Calculated properties

calcium hexafluorotitanate (CaTiF6) in R-3 by r²SCAN -> mean Bader charge on calcium atoms 1.73 e, mean Bader charge on titanium atoms 2.57 e, mean Bader charge on fluorine atoms -0.72 e